At the r²SCAN shifted to the HSE06 gap level, NaEuW2O8 (#82) shows a long-wavelength limit of the optical refractive index n∞ of 1.96, an optical dielectric constant of 3.84, an index of refraction n for 589 nm light of 2.01, a static electronic birefringence of 0.042, an optical birefringence at 589 nm of 0.049 and an Abbe number Vd of 22.
According to r²SCAN+rVV10 shifted to the HSE06 gap, lithium aluminum iodide (LiAlI4) (#82) has a long-wavelength limit of the optical refractive index n∞ of 1.93, an optical dielectric constant of 3.71, an index of refraction n for 589 nm light of 1.98, a static electronic birefringence of 0.001, an optical birefringence at 589 nm of 0.000 and an Abbe number Vd of 24.
At the r²SCAN+rVV10 shifted to the HSE06 gap level, ordered Cs1.5Na0.5AgAs (#6) shows a long-wavelength limit of the optical refractive index n∞ of 2.67, an optical dielectric constant of 7.12, an index of refraction n for 589 nm light of 3.38, a static electronic birefringence of 0.402, an optical birefringence at 589 nm of 0.739 and a direct-transition absorption onset at α = 1 × 10⁴ cm⁻¹ of 1.65 eV.
According to r²SCAN shifted to the HSE06 gap, triclinic dimagnesium diborate has a long-wavelength limit of the optical refractive index n∞ of 1.62, an optical dielectric constant of 2.61, an index of refraction n for 589 nm light of 1.63, a static electronic birefringence of 0.077, an optical birefringence at 589 nm of 0.079 and an Abbe number Vd of 80. Measurements on Mg2B2O5 (suanite, P21/c) find a refractive index of 1.639 (at 589 nm, biaxial crystal).
According to r²SCAN+U shifted to the HSE06 gap, Mg2CrO2(BO3) (#55) has a long-wavelength limit of the optical refractive index n∞ of 1.80, an optical dielectric constant of 3.23, an index of refraction n for 589 nm light of 1.82, a static electronic birefringence of 0.046, an optical birefringence at 589 nm of 0.052 and an Abbe number Vd of 48.
At the r²SCAN+U shifted to the HSE06 gap level, PbMnCr2O8 (#12) shows a long-wavelength limit of the optical refractive index n∞ of 2.31, an optical dielectric constant of 5.33, an index of refraction n for 589 nm light of 2.59, a static electronic birefringence of 0.085, an optical birefringence at 589 nm of 0.213 and a direct-transition absorption onset at α = 1 × 10⁴ cm⁻¹ of 2.32 eV.
At the r²SCAN+rVV10 shifted to the HSE06 gap level, Zn3TeSe2 (#9) shows a long-wavelength limit of the optical refractive index n∞ of 2.57, an optical dielectric constant of 6.62, an index of refraction n for 589 nm light of 2.79, a static electronic birefringence of 0.003, an optical birefringence at 589 nm of 0.012 and a direct-transition absorption onset at α = 1 × 10⁴ cm⁻¹ of 2.35 eV.
According to r²SCAN shifted to the HSE06 gap, strontium tin oxide (SrSnO3) (#20) has a long-wavelength limit of the optical refractive index n∞ of 1.88, an optical dielectric constant of 3.54, an index of refraction n for 589 nm light of 1.91, a static electronic birefringence of 0.033, an optical birefringence at 589 nm of 0.034 and an Abbe number Vd of 37.
According to r²SCAN+U shifted to the HSE06 gap, K2U3TaO12 (#12) has a long-wavelength limit of the optical refractive index n∞ of 1.93, an optical dielectric constant of 3.74, an index of refraction n for 589 nm light of 1.99, a static electronic birefringence of 0.017, an optical birefringence at 589 nm of 0.016 and an Abbe number Vd of 21.
According to r²SCAN+rVV10 shifted to the HSE06 gap, Pb(HF2)F3 (#15) has a long-wavelength limit of the optical refractive index n∞ of 1.61, an optical dielectric constant of 2.59, an index of refraction n for 589 nm light of 1.64, a static electronic birefringence of 0.140, an optical birefringence at 589 nm of 0.151 and an Abbe number Vd of 34.
At the r²SCAN+rVV10 shifted to the HSE06 gap level, ordered Ba0.2Sr0.8Te (#139) shows a long-wavelength limit of the optical refractive index n∞ of 2.33, an optical dielectric constant of 5.43, an index of refraction n for 589 nm light of 2.51, a static electronic birefringence of 0.001, an optical birefringence at 589 nm of 0.003 and a direct-transition absorption onset at α = 1 × 10⁴ cm⁻¹ of 2.93 eV.
At the r²SCAN shifted to the HSE06 gap level, Ba2LaAuO6 (#225) shows a long-wavelength limit of the optical refractive index n∞ of 2.26, an optical dielectric constant of 5.13, an index of refraction n for 589 nm light of 2.37, an Abbe number Vd of 16, a direct-transition absorption onset at α = 1 × 10⁴ cm⁻¹ of 3.76 eV and a calculated absorption threshold measured from the band-gap energy of 0.22 eV.
At the r²SCAN+U shifted to the HSE06 gap level, Cs2Co2Mo3O12 (P212121) shows a long-wavelength limit of the optical refractive index n∞ of 1.95, an optical dielectric constant of 3.82, an index of refraction n for 589 nm light of 2.01, a static electronic birefringence of 0.001, an optical birefringence at 589 nm of 0.001 and an Abbe number Vd of 24.
At the r²SCAN shifted to the HSE06 gap level, PbAlPuO6 (#163) shows a long-wavelength limit of the optical refractive index n∞ of 2.39, an optical dielectric constant of 5.69, an index of refraction n for 589 nm light of 2.70, a static electronic birefringence of 0.091, an optical birefringence at 589 nm of 0.011 and a direct-transition absorption onset at α = 1 × 10⁴ cm⁻¹ of 2.31 eV.
At the r²SCAN+U shifted to the HSE06 gap level, CoCO3 (R-3c) shows a long-wavelength limit of the optical refractive index n∞ of 1.80, an optical dielectric constant of 3.25, an index of refraction n for 589 nm light of 1.83, a static electronic birefringence of 0.216, an optical birefringence at 589 nm of 0.229 and an Abbe number Vd of 47. Experiment gives it a refractive index of 1.855 (at 589 nm, in the basal plane, 298 K) and a size of the birefringence of 0.254 (sphaerocobaltite).
According to r²SCAN+U shifted to the HSE06 gap, NiTiMoO6 (#102) has a long-wavelength limit of the optical refractive index n∞ of 2.61, an optical dielectric constant of 6.80, an index of refraction n for 589 nm light of 2.85, a static electronic birefringence of 0.057, an optical birefringence at 589 nm of 0.020 and a direct-transition absorption onset at α = 1 × 10⁴ cm⁻¹ of 2.83 eV.
At the r²SCAN+rVV10 shifted to the HSE06 gap level, LiTlNpBr5 (C2/c) shows a long-wavelength limit of the optical refractive index n∞ of 1.83, an optical dielectric constant of 3.36, an index of refraction n for 589 nm light of 1.87, a static electronic birefringence of 0.057, an optical birefringence at 589 nm of 0.060 and an Abbe number Vd of 30.
According to r²SCAN+rVV10 shifted to the HSE06 gap, IrSbXeF12 (#9) has a long-wavelength limit of the optical refractive index n∞ of 1.65, an optical dielectric constant of 2.71, an index of refraction n for 589 nm light of 1.68, a static electronic birefringence of 0.154, an optical birefringence at 589 nm of 0.173 and a direct-transition absorption onset at α = 1 × 10⁴ cm⁻¹ of 3.14 eV.
At the r²SCAN+rVV10 shifted to the HSE06 gap level, Sr4SbNTe (#63) shows a long-wavelength limit of the optical refractive index n∞ of 2.56, an optical dielectric constant of 6.57, an index of refraction n for 589 nm light of 3.00, a static electronic birefringence of 0.053, an optical birefringence at 589 nm of 0.220 and a direct-transition absorption onset at α = 1 × 10⁴ cm⁻¹ of 1.98 eV.
At the r²SCAN shifted to the HSE06 gap level, LiCmW2O8 (#2) shows a long-wavelength limit of the optical refractive index n∞ of 2.06, an optical dielectric constant of 4.26, an index of refraction n for 589 nm light of 2.11, a static electronic birefringence of 0.080, an optical birefringence at 589 nm of 0.089 and an Abbe number Vd of 32.
At the r²SCAN+rVV10 shifted to the HSE06 gap level, Bi2PoSe2 (#160) shows a long-wavelength limit of the optical refractive index n∞ of 4.73, an optical dielectric constant of 22.3, an index of refraction n for 589 nm light of 6.40, a static electronic birefringence of 0.277, an optical birefringence at 589 nm of 0.501 and a direct-transition absorption onset at α = 1 × 10⁴ cm⁻¹ of 0.89 eV.
At the r²SCAN shifted to the HSE06 gap level, calcium pyrotantalate (Ca2Ta2O7) (#63) shows a long-wavelength limit of the optical refractive index n∞ of 1.99, an optical dielectric constant of 3.96, an index of refraction n for 589 nm light of 2.03, a static electronic birefringence of 0.032, an optical birefringence at 589 nm of 0.035 and an Abbe number Vd of 33.
At the r²SCAN+U shifted to the HSE06 gap level, TlCo3O6 (#12) shows a long-wavelength limit of the optical refractive index n∞ of 2.56, an optical dielectric constant of 6.56, an index of refraction n for 589 nm light of 2.83, a static electronic birefringence of 0.123, an optical birefringence at 589 nm of 0.260 and a direct-transition absorption onset at α = 1 × 10⁴ cm⁻¹ of 2.62 eV.
At the r²SCAN+rVV10 shifted to the HSE06 gap level, BiCu2GaSe4 (I-42m) shows a long-wavelength limit of the optical refractive index n∞ of 3.08, an optical dielectric constant of 9.51, an index of refraction n for 589 nm light of 3.82, a static electronic birefringence of 0.114, an optical birefringence at 589 nm of 0.463 and a direct-transition absorption onset at α = 1 × 10⁴ cm⁻¹ of 1.69 eV.